First-principles data

* ordered Cd0.5Hg0.5S0.5Se0.5 (space group P3m1): PET-OMat-S (machine-learned potential) unit cell volume (4 atoms) 113.8 Å³, volume per atom 28.44 Å³
* ordered Si0.25Ge0.75S2 (space group I-42m): DFT (LDA) unit cell volume 488.6 Å³, number of atoms in the cell 24
* YBr3Cl6 (space group R-3): r2SCAN+rVV10 unit cell volume (hexagonal axes, 30 atoms) 928.5 Å³, volume per atom 30.95 Å³
* RbAuBr4 (rubidium tetrabromoaurate(III)) (space group P21/c): DFT-PBEsol unit cell volume (Z = 2) 398.0 Å³, volume per atom 33.17 Å³
* NbW3 (space group Immm): PET-OMAD-S (machine-learned potential) unit cell volume 128.8 Å³, number of formula units Z 2
* Ag2In2Sn (space group Cm): DFT-PBEsol unit cell volume 214.2 Å³, number of formula units Z 2
* Ti3N2H2 (space group R-3m): DFT (r2SCAN) unit cell volume (hexagonal axes) 176.4 Å³, number of formula units Z 3, volume per atom 8.400 Å³
* Fr3HF2 (space group P-3m1): PET-MAD-S 1.6 (machine-learned potential) unit cell volume 183.1 Å³, number of formula units Z 1, volume per atom 30.52 Å³